Simulation summary

HSE06 gives chalcopyrite CuAlSe<sub>2</sub>(102) in #122 (terminated by CuAlSe<sub>2</sub> over CuAlSe<sub>2</sub>, from the bulk band edges) a surface ionization energy of 6.0 eV.
HSE06+D3 gives a sheet of SiTe2 in P21/c (1 layer) a surface ionization energy of 5.6 eV.
r2SCAN predicts that CaMoO<sub>4</sub>(101) in #141 (terminated by O over Mo, O and 2 O, from the bulk band edges) has a surface ionization energy of 9.6 eV.
r2SCAN gives the (10-11) surface of LaGaTeO6 in P-31c (ending in half a plane of La over O, from the bulk band edges) a surface ionization energy of 6.7 eV.
PBEsol predicts that the (010) surface of Ba3MgGe2 in Ibam (15.3 Å film) has a surface ionization energy of 2.0 eV.
r2SCAN predicts that AgCuAl<sub>2</sub>Se<sub>4</sub>(001) in #121 (terminated by Ag (out of AgCu) over 2 Se, from the bulk band edges) has a surface ionization energy of 4.6 eV.
r2SCAN gives IrGa<sub>3</sub>(100) in #136 (terminated by 2 Ga over 2 Ga and Ir, from the bulk band edges) a surface ionization energy of 4.5 eV.
r2SCAN gives Hf(SeO<sub>3</sub>)<sub>2</sub>(001) in #14 (terminated by Se (out of SeO) over O, O (out of SeO) and O, from the bulk band edges) a surface ionization energy of 6.9 eV.